Simulation summary

formula & symmetry & method & remark & result \\
\hline
Fe2TiSi & Fm-3m & DFT (r2SCAN) & - & unit cell volume 179.8 Å³; number of atoms in the cell 16; volume per atom 11.24 Å³ \\
Sr2Ti6O13 & C2/m & r2SCAN+U & - & unit-cell volume (Z = 2) 520.4 Å³ \\
Pt10CuAg & Cm & DFT-PBEsol & - & conventional cell volume 358.2 Å³; number of formula units Z 2 \\
Mg7FeVMo15O56 & P1 & r2SCAN+U & - & conventional cell volume (80 atoms) 1201 Å³ \\
CsHf3ZrN5 & Pm & r2SCAN+rVV10 & - & volume of the conventional unit cell 365.0 Å³; number of formula units Z 2; volume per atom 18.25 Å³ \\
scheelite-type AgTcO4 & - & DFT (r2SCAN) & - & unit cell volume (24 atoms) 324.7 Å³; volume per atom 13.53 Å³ \\
CdSnAs2 & R-3m & r2SCAN+rVV10 & - & unit cell volume (hexagonal axes) 269.5 Å³; number of atoms in the cell 12 \\
Pt15AgB16 & Cm & DFT (r2SCAN) & - & unit cell volume 746.9 Å³; number of atoms in the cell 64 \\
WNiP & P4/nmm & DFT (r2SCAN) & - & unit cell volume (Z = 2) 73.92 Å³ \\
TaW2CuAl7 & Cm & DFT-PBEsol & - & volume of the unit cell 328.1 Å³; number of atoms in the cell 22 \\
Ti4C2Bi3 & Immm & r2SCAN+rVV10 & - & cell volume (18 atoms) 358.2 Å³; volume per atom 19.90 Å³ \\
HoOsB4 & Pbam & DFT (r2SCAN) & - & conventional cell volume 242.4 Å³; number of atoms in the cell 24 \\
Ca2NiPd3Sn4 & P-4m2 & DFT (r2SCAN) & - & volume of the conventional unit cell 217.6 Å³; number of atoms in the cell 10 \\
Co2RhPt & P3m1 & MACE-MPA-0 (machine-learned potential) & - & cell volume V (8 atoms) 106.4 Å³; volume per atom 13.30 Å³ \\
Sc3Au2In & P4/mmm & DFT-PBEsol & - & unit-cell volume (6 atoms) 119.1 Å³ \\
CsNb2O4 & Pmm2 & DFT (r2SCAN) & - & unit-cell volume 226.0 Å³; number of formula units Z 2 \\
MgZn2WAs4 & I-42m & rev-vdW-DF2 & - & cell volume V 392.7 Å³; number of formula units Z 2 \\
PdCo5 & P-6m2 & DFT-PBE & - & unit cell volume 70.84 Å³; number of atoms in the cell 6 \\
PbCd5Se6 & C2/m & DFT (LDA) & - & cell volume V (Z = 2) 542.8 Å³; volume per atom 22.62 Å³ \\
BaS3 & P21212 & r2SCAN+rVV10 & - & cell volume V (Z = 4) 424.3 Å³ \\
LiMgPdSn-type CrFeCoGe & - & WC & - & unit cell volume (16 atoms) 181.7 Å³ \\
Ti9Al4Ga2 & Cm & DFT-PBEsol & - & cell volume (Z = 2) 476.6 Å³ \\
SbTaSe4 & P-6m2 & PBE+D3(BJ) & - & volume of the conventional unit cell 139.9 Å³; number of formula units Z 1 \\
TaW4CN4 & P-6m2 & DFT-PBE & - & cell volume 104.7 Å³; number of atoms in the cell 10; volume per atom 10.47 Å³ \\
HfNbV4 & F-43m & DFT (r2SCAN) & - & volume of the conventional unit cell (24 atoms) 373.4 Å³ \\
MoTe2 & P-62c & r2SCAN+D4 & - & volume of the conventional unit cell 1141 Å³; number of formula units Z 14; volume per atom 27.16 Å³ \\
Sc2Zr2Cd & I4/mmm & MACE-MPA-0 (machine-learned potential) & - & unit cell volume 230.3 Å³; number of atoms in the cell 10; volume per atom 23.03 Å³ \\
Zn3In & Cmcm & DFT-PBEsol & - & unit cell volume (16 atoms) 276.4 Å³ \\
AgGaAsBr & Cc & DFT-PBEsol & - & volume of the conventional unit cell (16 atoms) 414.3 Å³ \\
Pb2FeTaO6 & P4/mmm & DFT (LDA) & not the ground state; doubtful & volume of the conventional unit cell 119.5 Å³; number of formula units Z 1 \\
TiGeO4 & Cmmm & SevenNet-0 (machine-learned potential) & - & unit-cell volume 123.0 Å³; number of atoms in the cell 12; volume per atom 10.25 Å³ \\
ZrPtS2Te2 & P3m1 & rev-vdW-DF2 & - & volume of the unit cell (Z = 1) 153.5 Å³ \\